Simulation summary

formula, space group, system, theory, remark, result
triclinic CeHf3O8, P-1, O_i, r2SCAN with HSE06 band edges, -, (+1/+2) CTL below the CBM 3.38 eV; (0/+1) CTL above the VBM 0.76 eV; (0/+1) CTL below the CBM 3.17 eV; (-2/0) CTL above the VBM 2.13 eV; (-2/0) CTL below the CBM 1.79 eV
cubic InY3, Pm-3m, -, r2SCAN, -, "real part of the dielectric function at 633 nm -8.6; optical dielectric constant (imaginary part, 633 nm) 13"
cubic K2PtBr6, Fm-3m, holes, r2SCAN + SOC, "The undoped crystal's own electrons and holes change the coefficient by 10 μV/K or more up to 10¹⁸ per cm³ at 900 K, and the second set's often at heavier doping and lower temperature too. Those values hang on the gap, and on giving electrons and holes the same relaxation time. r2SCAN usually makes a gap too narrow. HSE06 gives these bands a gap of 1.94 eV", thermopower S with 1e+18 carriers/cm³ at 600 K 760 μV K⁻¹; thermopower S with 1e+19 carriers/cm³ at 600 K 562 μV K⁻¹; thermopower S with 1e+20 carriers/cm³ at 600 K 366 μV K⁻¹; thermopower S with 1e+21 carriers/cm³ at 600 K 184 μV K⁻¹
rhombohedral FeO24P6Sn3, R3, -, r2SCAN+U, -, P 3p orbital occupancy per atom 1.0; normalized first moment of the occupied P 3p projected density of states about the VBM -4.83 eV; O 2p orbital occupancy per atom 5.0; normalized first moment of the occupied O 2p projected density of states about the VBM -2.62 eV
orthorhombic molybdenum dioxide, Pbcn, -, r2SCAN+U, -, highest magnetic moment on any atom 1.19 μB; spontaneous magnetization 0.67 T; magnitude of the spin polarisation of the Fermi-level density of states 100 %; energy gain of the FM state over the most stable alternative spin configuration 7.1 meV per magnetic atom
monoclinic N2S2Sn, C2/m, -, r2SCAN+rVV10 shifted to the HSE06 gap, -, computed offset of the absorption onset above the band gap 0.53 eV; threshold energy for direct absorption of 10 per micrometer 4.08 eV; optical absorption coefficient for vertical transitions at a wavelength of 589 nm 0.00 per μm; η_max of an ideal 0.5 μm thick solar cell (direct transitions only) 4.2 %
monoclinic B2Cu2O5, C2/m, -, r2SCAN+U, -, E_f -1.76 eV atom⁻¹
orthorhombic BaGeLa2N4, Cmcm, -, r2SCAN, -, electron effective mass along [100] 0.25 mₑ; me* along b 0.70 mₑ; electron effective mass me* along the c direction 1.4 mₑ
Ca4NiO5, Pmn21, -, r2SCAN+U, -, V/N 12.8 Å³ per atom
BiCuZrS4, Imma, at 300 K, r2SCAN, -, lattice thermal conductivity 2.3 W/m·K; isotopically pure lattice thermal conductivity 2.3 W/m·K; phonon thermal conductivity for a grain size of 100 nm 1.4 W/m·K; lattice component of thermal diffusivity 1.3 mm²/s; volumetric heat capacity at constant volume 1.72 MJ/(m³ K); anharmonic phonon linewidth as a percentage of phonon frequency (weighted by heat capacity) 4.7
tetragonal O6TaTi2, P42nm, -, r2SCAN+U, -, EFG Vzz (Ta) -9.81 ×10²¹ V/m²; quadrupole asymmetry parameter for tantalum 0.78; magnitude of the Ta quadrupole coupling constant 752 MHz; highest-frequency Ta NQR line 151 MHz
cubic CaO12Pu3Rb4, Im-3m, -, r2SCAN+U, -, convex hull distance ΔE_hull 0.0 meV per atom; density 6.78 g/cm3
orthorhombic Ga2Ti3V, Cmmm, -, r2SCAN, -, d ln μ/d ln V of the magnetic moment μ 4.10; bulk modulus of elasticity 117 GPa
monoclinic Ag2Au3In3, C2/m, "Au_In[0] (next to 3 Ag, 5 Au and 2 In), 24-atom supercell, referenced to the pure elements", r2SCAN, -, formation enthalpy 0.29 eV
orthorhombic BaBeS2, Ama2, -, r2SCAN, -, effective mass of holes in the b direction 0.43 mₑ; mh* (∥ a) 3.2 mₑ; mh* along c 4.8 mₑ
triclinic AgAuBr4F24Nb4, P-1, -, rev-vdW-DF2, -, E_f -2.45 eV atom⁻¹
MnCoNiAl, F-43m, -, r2SCAN, -, Al 3p orbital occupancy per atom 2.7; EF-referenced center of mass of the occupied Al 3p partial DOS -3.73 eV
Ta2VO6, P42/mnm, -, r2SCAN, -, G-modulus 95 GPa; E-modulus 247 GPa
triclinic Cu3F6Ni, P-1, -, r2SCAN+U, -, stiffness coefficient c45 4.2 GPa; stiffness coefficient c46 2.6 GPa; stiffness coefficient c56 -3.4 GPa
tetragonal AuGa3Pd4Sr2, P-4m2, -, r2SCAN, -, width of the energy range where the principal components of Re ε differ in sign 0.00 eV; mean imaginary part of the interband dielectric function from 800 to 2500 nm 37
orthorhombic CdSeTe2Zn2, C222, "Se_Te[0], supercell size: 24 atoms", HSE06, -, computed largest gap near EF 0.708 eV; computed energy gap between occupied and unoccupied states 0.708 eV
C16H12FNO5S, P-1, -, r2SCAN+rVV10, -, first-neighbor distance r(C–H) 1.08 angstrom; first-neighbor distance r(C–N) 1.16 angstrom; first-neighbor distance r(C–O) 1.21 angstrom; first-neighbor distance r(C–F) 1.34 angstrom; C–C nearest-neighbor distance 1.38 angstrom; first-neighbor distance r(O–S) 1.43 angstrom
trigonal As2Br2MoW, P3m1, "ε_biax = +2% in the (0001) plane, all other strains zero", rev-vdW-DF2, -, hole effective mass (harmonic mean over directions) 7.314 mₑ; strain-induced change in total energy 9.033 meV per atom; direction-averaged in-plane stress σip (positive for tension) 3.525 GPa
rhombohedral hafnium disulphide, R-3m, -, r2SCAN + SOC, "The undoped crystal's own electrons and holes change the coefficient by 10 μV/K or more up to 10¹⁸ per cm³ at 900 K, and the second set's often at heavier doping and lower temperature too. Those values hang on the gap, and on giving electrons and holes the same relaxation time. r2SCAN usually makes a gap too narrow. HSE06 gives these bands a gap of 1.80 eV", σ/τ at zero doping and T = 600 K 5.5e-05 ×10¹⁸ per Ω m s; σ/τ at zero doping and T = 900 K 0.0064 ×10¹⁸ per Ω m s
rhombohedral Bi3O6Y, R-3, temperature: 300, "PET-MAD, anharmonic (SCPH), at 300 K, on a structure that the potential relaxed and DFT didn't", -, V(300 K) from SCPH with an ML potential 17.38 Å³ per atom
rhombohedral Ru4Sc3Th, R-3m, -, r2SCAN, -, mean imaginary part of the interband dielectric function from 800 to 2500 nm 43
CmAs, Fm-3m, -, r2SCAN+rVV10, -, stiffness coefficient c11 191 GPa; stiffness coefficient c12 19.9 GPa; stiffness coefficient c44 37.3 GPa
monoclinic C16H16Cl2O2Sn, Cc, -, r2SCAN+rVV10 shifted to the HSE06 gap, -, refractive index at 11° from [001] at a wavelength of 589 nm 1.75; refractive index nb at 589 nm 1.75; 589 nm refractive index along an indicatrix axis inclined at 14° to a 1.79
monoclinic ClPSe3, P21, -, r2SCAN+rVV10, -, hole eff. mass (3° from [101]) 0.97 mₑ; effective mass of holes in the b direction 1.7 mₑ; hole eff. mass (4° from [10−1]) 4.0 mₑ
cubic CuGePdPt, F-43m, -, r2SCAN, -, "intraband plasma frequency 7.12 eV; vF,rms 7.83 ×10⁵ m/s; ρ0λ product 7.71 ×10⁻¹⁶ Ω m²"
monoclinic CaMgSr3, C2/m, -, r2SCAN, -, d ln μ/d ln V of the magnetic moment μ 0.77; bulk modulus of elasticity 14.9 GPa
Li2Si2O5, Ccc2, -, HSE06, -, computed bandgap 7.13 eV